| crystal | space group | case | theory | remark | result | experimental value |
|---|---|---|---|---|---|---|
| Al2BiS4 | P4/nnc | - | DFT (r2SCAN) | - | mean atomic volume 24.8 Å^3/atom | - |
| RbLi3S2 | C2/m | - | DFT (r2SCAN) | - | electric field gradient Vzz at Rb -3.39 ×10²¹ V/m²; EFG asymmetry parameter η at the Rb site 0.84; unsigned quadrupole coupling constant (QCC) of Rb 10.9 MHz; highest Rb NQR frequency 6.08 MHz | - |
| Cl9Hg2NiRb3 | P-3m1 | - | r²SCAN+U+rVV10 | - | number of electrons in occupied 4p states per Rb atom 6.0; Rb 4p-band center vs. VBM (occupied states) -9.27 eV; number of electrons in occupied 5d states per Hg atom 10; Hg 5d-band center vs. VBM (occupied states) -5.77 eV; number of electrons in occupied 3d states per Ni atom 8.3; Ni 3d-band center vs. VBM (occupied states) -3.45 eV | - |
| FeO4Sb | I4_1md | - | r²SCAN+U | - | elastic shear modulus 103 GPa; E-modulus 265 GPa | - |
| V2Cr2GaSnC2 | P-3m1 | 2 + 2 superlattice | PET-OMat-S (machine-learned potential) | - | arithmetic mean of the Voigt and Reuss shear moduli 80.85 GPa; E_VRH 203.9 GPa; single-crystal elastic constant C11 256.6 GPa; single-crystal elastic constant C12 82.56 GPa; single-crystal elastic constant C13 88.39 GPa; single-crystal elastic constant C33 247.0 GPa | - |
| Sc3HfCu2 | P4mm | - | SevenNet-l3i5 (machine-learned potential) | - | ΔEf -0.18 eV/atom | - |
| La2GeWO8 | I-4 | - | DFT (r2SCAN) | signs depend on the cell's orientation | Pockels tensor component r63 (electronic part) -0.71 pm/V; Pockels tensor component r41 (electronic part) -0.74 pm/V; Pockels tensor component r13 (electronic part) -0.06 pm/V; Pockels tensor component r51 (electronic part) -0.06 pm/V | - |
| (30-31)-oriented GaNi3Si2 surface | P6/mmm | spin-paired calculation | DFT (r2SCAN) | - | electron work function 4.93 eV | - |
| Al3As3Ga2Sb2 | Imm2 | - | hybrid DFT (HSE06) | - | calculated electronic band gap 1.39 eV | - |
| WAl | Pmma | - | hybrid DFT (HSE06) | doubtful: it includes the strain energy of another functional's geometry | ΔEf 0.07 eV/atom | - |
| BrF2K3 | Immm | ε = +4.5% along [100], all other strain components zero | SevenNet-0 (machine-learned potential) | without LO-TO splitting | top zone-centre optical mode 204 cm^-1 | - |
| FeIrTi2 | Fm-3m | - | DFT (r2SCAN) | - | magnetic moment 0.22 μB/atom | - |
| hexagonal GaTe | P6_3/mmc | - | r²SCAN + SOC | The undoped crystal's own electrons and holes change the coefficient by 10 μV/K or more up to 10¹⁸ per cm³ at 600 K and up to 10¹⁹ at 900 K, and the second set's often at heavier doping and lower temperature too. Those values hang on the gap, and on giving electrons and holes the same relaxation time. r2SCAN usually makes a gap too narrow. HSE06 gives these bands a gap of 0.78 eV | σaa/τ at zero doping and T = 300 K 0.00021 ×10¹⁸ per Ω m s; σaa/τ at zero doping and T = 600 K 0.044 ×10¹⁸ per Ω m s; σaa/τ at zero doping and T = 900 K 0.35 ×10¹⁸ per Ω m s; σcc/τ at zero doping and T = 300 K 0.00045 ×10¹⁸ per Ω m s; σcc/τ at zero doping and T = 600 K 0.090 ×10¹⁸ per Ω m s; σcc/τ at zero doping and T = 900 K 0.64 ×10¹⁸ per Ω m s | - |
| 2H-S2W | P6_3/mmc | - | DFT (LDA) | - | calculated smallest direct gap 1.746 eV | smallest direct gap 1.98 eV (300 K, A exciton transition energy, exciton binding not added) |
| Ta2TiSi2C5 | P3m1 | -1.5% biaxial strain in the (11-20) plane | hybrid DFT (HSE06) | - | calculated electronic band gap 0.00 eV | - |
| IrRh4Zn | Pmmm | 193Ir Mössbauer spectrum | DFT (r2SCAN) | - | δ(Ir) relative to metallic Ir 0.62 mm/s | - |